Within PBEsol+DMFT, V2Sn3SSe9 (space group P3m1) (on the lattice of Ta2Sn3SSe9) is found to have an electronic heat capacity coefficient γ of 75.58 mJ/(mol K²).
The (11-20) surface of Co3CuAl2 (space group P3m1) (3.9 Å film) was studied in PBEsol+DMFT, where its electronic heat capacity coefficient γ equals 101.46 mJ/(mol K²).
Within PBEsol+DMFT, CoMn$_{7}$B$_{4}$ (space group Amm2) is found to have an electronic heat capacity coefficient γ of 59.59 mJ/(mol K²).
Within PBEsol+DMFT, IrRhZnGa (space group F-43m) (-1.5% biaxial strain in the (110) plane) is found to have an electronic heat capacity coefficient γ of 2.412 mJ/(mol K²).